Computed values

Q: What does r2SCAN give for Cu2P2Ti [P-3m1, #164]?
A: The average Bader volume of Ti is 9.9 Å3, the average Bader volume of Cu is 11.8 Å3 and the average Bader volume of P is 18.9 Å3.

Q: What does r²SCAN+rVV10 give for Ba4Br2PbTe [P2/m, #10]?
A: The average Bader volume of Ba is 31.7 Å3, the average Bader volume of Pb is 61.2 Å3, the average Bader volume of Te is 56.0 Å3 and the average Bader volume of Br is 43.9 Å3.

Q: What does r2SCAN give for La2Mg4NiAu [Amm2]?
A: The average Bader volume of La is 27.2 Å3, the average Bader volume of Mg is 13.0 Å3, the average Bader volume of Ni is 39.4 Å3 and the average Bader volume of Au is 43.1 Å3.

Q: What does r²SCAN+rVV10 give for ordered Rb0.5Li0.5NH2 [Pnma, #62]?
A: The average Bader volume of Rb is 24.6 Å3, the average Bader volume of Li is 3.2 Å3, the average Bader volume of N is 18.8 Å3 and the average Bader volume of H is 4.2 Å3.

Task: estimate the r2SCAN result for Al3Rh2Ru [P4/mmm, #123].
Answer: average Bader volume of Ru 21.9 Å3, average Bader volume of Rh 21.2 Å3 and average Bader volume of Al 5.0 Å3

Task: estimate the r2SCAN result for La2MgPt4Sb3 [P-4m2, #115].
Answer: average Bader volume of La 22.8 Å3, average Bader volume of Mg 6.3 Å3, average Bader volume of Pt 26.4 Å3 and average Bader volume of Sb 21.9 Å3

Task: estimate the r2SCAN result for K2O12Se4Zn3 [C2/c, #15].
Answer: average Bader volume of K 20.4 Å3, average Bader volume of Zn 10.6 Å3, average Bader volume of Se 16.2 Å3 and average Bader volume of O 16.5 Å3

Q: What does r2SCAN give for Ag2Au5Cu4 [C2/m, #12]?
A: The average Bader volume of Cu is 11.6 Å3, the average Bader volume of Ag is 15.5 Å3 and the average Bader volume of Au is 18.3 Å3.